When Rb4MnSbCl12 [P4/mmm] is calculated with DFT-HSE06, the maximum absolute local magnetic moment on Mn (atomic-sphere integration) is 3.73 μB.
We ran DFT-HSE06 on NaZnBe2F8 [C2/m] and found that its maximum absolute local magnetic moment on F (atomic-sphere integration) is 0.22 μB and its maximum absolute local magnetic moment on Zn (atomic-sphere integration) is 0.14 μB.